Calculated properties

DFT (r2SCAN) gives Hg₃TeS₂ in C2 (on the lattice of Cd3TeS2) an average nearest-neighbour interatomic distance of 2.473 Å and a mean radius of the first coordination shell around the mercury site of 2.759 Å.